- Au₂Al (Fm3̄m), (110) face, 17.0 Å film: HSE06 hybrid DFT computed band gap 0.00 eV; vs observed: bulk Au2Al (phase not stated): band gap 0 eV (metallic, no gap)
- RbHg₂RuBr₈ (P1̄): r2SCAN+rVV10 mean electron mass 7.10 m_e
- GeSi7C2 (Imm2), at 1.5 GPa: HSE12s volume 15.4 Å³/atom
- tetragonal HfO₂(001) on top of MgV₂O₆(101̄): r2SCAN+rVV10 with HSE06 band edges valence offset (film less substrate) -0.0324 eV, conduction offset (film less substrate) 2.29 eV
- KCdClBr₂ (P2₁/m): DFT (PBEsol) lowest optical phonon at the zone centre (negative if imaginary) 39.66 cm⁻¹, mean electronic relative permittivity 3.365, long-wavelength refractive index (mean over directions) 1.834
- SnB₂TiS₆ (R3̄): SevenNet-l3i5 (machine-learned potential) volume 20.3 Å³/atom
- CsRbV₂N₄ (F4̄3m): PET-MAD-S 1.6 (machine-learned potential) (remark: without LO-TO splitting) top optical phonon 1007 cm-1
- AgAuBr₃Cl (Cc): rVV10 bulk modulus 23 GPa